HSE06 hybrid DFT run on CsRbSb2O4 (C2) finished: theoretical VBM–CBM gap = 3.38 eV
r2SCAN-L run on NiPtF6 (nickel platinum fluoride) (#149) finished: largest local magnetic moment (spin contribution) = 1.687 μ_B
MACE-MPA-0 (machine-learned potential) run on HfRuIr6 (P4/mmm) finished: lowest zone-center optical phonon frequency (negative if imaginary) = 97.93 1/cm
r2SCAN+rVV10 run on Cs2RhOCl5 (#63) finished: volume per atom = 27.3 A^3/atom
r2SCAN meta-GGA run on SrCaTi2O6 (strontium calcium titanium oxide) (#26) finished: energy above the convex hull = 13 meV/atom, energy of cohesion = 6.47 eV atom⁻¹, crystal density = 4.57 g cm⁻³
r2SCAN with HSE06 band edges run on corundum-type Mg4Ta2O9 (#165), tantalum antisite on the magnesium site, Wyckoff position 4d (1/3, 2/3, 0.31) finished: (+2/+3) triple donor level above the valence band = 4.10 eV, (+2/+3) triple donor level below the conduction band = 1.86 eV, (+1/+2) double donor level above the valence band = 4.20 eV, (+1/+2) double donor level below the conduction band = 1.75 eV, (0/+1) donor level above the valence band = 4.95 eV, (0/+1) donor level below the conduction band = 1.01 eV
r2SCAN+rVV10 run on Ba5LaS6 (C2/m) finished: bare intraband plasma frequency ħω_p = 2.42 eV, minimum principal-axis bare plasma energy ħω_p,min = 2.28 eV, lowest volume plasmon energy Ep = 1.16 eV, threshold photon energy ħω_ib for interband absorption = 3.26 eV, transparency bandwidth above the plasmon resonance = 2.10 eV, solar absorptance αs (opaque) = 77 %
HSE06 hybrid DFT run on Zr3SnO8 (P-43m), Zr 3d5/2 core level finished: binding energy relative to the valence band maximum = 178.06 eV